Computed values

- Sr3In2Al2 in C2/m: r2SCAN meta-GGA energy above hull 24 meV/atom, cohesive energy 2.91 eV/atom, states at Fermi level 0.41 per eV per atom, unenhanced Sommerfeld coefficient 6.72 mJ/(mol K²), density 4.00 g/cm³
- Zr2CoPTe in P63/mmc: r2SCAN meta-GGA energy above hull 43 meV/atom, cohesive energy 5.42 eV/atom, states at Fermi level 0.36 per eV per atom, unenhanced Sommerfeld coefficient 4.25 mJ/(mol K²), density 7.10 g/cm³, formation energy with spin-orbit coupling -1.060 eV/atom
- V₂Cr₂Al₅ in Immm: PBEsol+DMFT electronic heat capacity coefficient γ 52.398 mJ/(mol K²)
- Fe2CoNiGe8 in Immm, +1.6% biaxial strain in the (010) plane, other dimensions held: PBEsol+DMFT electronic heat capacity coefficient γ 32.39 mJ/(mol K²)
- PtNi₂Te₃Se₃ in R3: PBEsol+DMFT electronic heat capacity coefficient γ 9.603 mJ/(mol K²)
- Cu₁₂Au₃Ga in P4/mmm: r2SCAN meta-GGA energy above hull 6 meV/atom, cohesive energy 3.79 eV/atom, states at Fermi level 0.29 per eV per atom, unenhanced Sommerfeld coefficient 11.0 mJ/(mol K²), density 11.52 g/cm³, formation energy with spin-orbit coupling -0.060 eV/atom
- YAl3S6 in C2/c: PET-MAD, harmonic, on a structure that the potential relaxed and DFT didn't ratio of the lowest phonon gap's upper edge to its lower (1 if there is no gap) by a learned potential 1, zero-point energy by a learned potential 48.2 meV per atom, vibrational entropy at 298 K by a learned potential 250 J/(mol K)
- HfPdCdAl in F-43m: PBEsol+DMFT electronic heat capacity coefficient γ 3.108 mJ/(mol K²)
- AgCu₄CoSn₂ in Pmm2, biaxially strained by +1% in the (010) plane: PBEsol+DMFT electronic heat capacity coefficient γ 25.464 mJ/(mol K²)
- amorphous ZnGeWOx (Zn:Ge:W = 54:30:16): r2SCAN+rVV10 (remark: a learned potential made the glass) vibrational entropy at 300 K 2.60 k_B per atom, zero-point energy 69.4 meV/atom
- LaMgAgGe₂ in I-4m2: r2SCAN meta-GGA energy above hull 4 meV/atom, cohesive energy 3.83 eV/atom, states at Fermi level 0.57 per eV per atom, unenhanced Sommerfeld coefficient 6.80 mJ/(mol K²), density 6.43 g/cm³
- Ni₅RhZn₄ in P4/mmm: r2SCAN meta-GGA energy above hull 61 meV/atom, cohesive energy 3.65 eV/atom, states at Fermi level 0.44 per eV per atom, unenhanced Sommerfeld coefficient 10.4 mJ/(mol K²), density 9.30 g/cm³
- NiPt₃Zn₄ in I4/mmm: r2SCAN meta-GGA energy above hull 10 meV/atom, cohesive energy 3.98 eV/atom, states at Fermi level 0.23 per eV per atom, unenhanced Sommerfeld coefficient 4.24 mJ/(mol K²), density 13.83 g/cm³, formation energy with spin-orbit coupling -0.509 eV/atom
- ordered Ga₀.₅Al₀.₅Sb in Pmm2: PET-OMAD-S (machine-learned potential) lowest optical phonon at the zone centre (negative if imaginary) 42.49 cm⁻¹, mean linear thermal expansion coefficient at 300 K 4.529 10⁻⁶/K, mean Grüneisen parameter at 300 K 0.496, heat capacity at constant pressure at 300 K 46.66 J/(mol K), entropy at 298.15 K 72.72 J/(mol K)
- W4MnCr7Ge2Si2 in Fmm2: PBEsol+DMFT electronic heat capacity coefficient γ 77.23 mJ/(mol K²)
- YAgSi in P21/m: r2SCAN meta-GGA energy above hull 0.0 meV/atom, cohesive energy 4.52 eV/atom, states at Fermi level 0.09 per eV per atom, unenhanced Sommerfeld coefficient 0.63 mJ/(mol K²), density 6.23 g/cm³
- Hf2CoSi2 in P4/mbm: r2SCAN meta-GGA energy above hull 96 meV/atom, cohesive energy 6.10 eV/atom, states at Fermi level 0.09 per eV per atom, unenhanced Sommerfeld coefficient 1.10 mJ/(mol K²), density 10.18 g/cm³, formation energy with spin-orbit coupling -0.747 eV/atom
- Ag₂CrBr₆ in P-1: r2SCAN+U+rVV10 energy above hull 25 meV/atom, states at Fermi level 0.38 per eV per atom, unenhanced Sommerfeld coefficient 8.10 mJ/(mol K²), density 5.18 g/cm³
- Au₁₃Si₂ in P-1: r2SCAN meta-GGA energy above hull 62 meV/atom, cohesive energy 3.54 eV/atom, states at Fermi level 0.33 per eV per atom, unenhanced Sommerfeld coefficient 11.9 mJ/(mol K²), density 16.02 g/cm³, formation energy with spin-orbit coupling 0.047 eV/atom
- L10 NiPt in P4/mmm, (100) plane strained biaxially by +2.4%, remaining dimensions unchanged: PBEsol+DMFT electronic heat capacity coefficient γ 16.522 mJ/(mol K²) [experiment: unstrained Pt0.5Ni0.5 (alloy, disordered fcc, Fm-3m): Sommerfeld coefficient = 12.81 mJ/(mol K²) (polycrystal, disordered, low-temperature specific heat)]
- Ca₂Ag₂Ga in C2/m: r2SCAN meta-GGA energy above hull 47 meV/atom, cohesive energy 2.90 eV/atom, states at Fermi level 0.58 per eV per atom, unenhanced Sommerfeld coefficient 6.85 mJ/(mol K²), density 5.01 g/cm³
- CsEuZnSe₃ in Cmcm: r2SCAN+rVV10 energy above hull 22 meV/atom, cohesive energy 3.65 eV/atom, states at Fermi level 0.43 per eV per atom, unenhanced Sommerfeld coefficient 6.12 mJ/(mol K²), density 5.28 g/cm³
- high-pressure rhombohedral KClO₃: r2SCAN meta-GGA isochoric heat capacity (50 K) 35.5 J/(mol K), isochoric heat capacity (100 K) 61.0 J/(mol K), isochoric heat capacity (200 K) 80.5 J/(mol K), isochoric heat capacity (298 K) 93.0 J/(mol K), isochoric heat capacity (600 K) 112.5 J/(mol K), isochoric heat capacity (1000 K) 119.5 J/(mol K) [experiment: KClO3 (P21/m): heat capacity = 23.96 cal/(mol K) (298 K)]
- LiB₂N₂H₁₁ in P2₁/c: r2SCAN+rVV10 isochoric heat capacity (50 K) 22 J/(mol K), isochoric heat capacity (100 K) 61 J/(mol K), isochoric heat capacity (200 K) 110 J/(mol K), isochoric heat capacity (298 K) 147 J/(mol K), isochoric heat capacity (600 K) 234 J/(mol K), isochoric heat capacity (1000 K) 299 J/(mol K)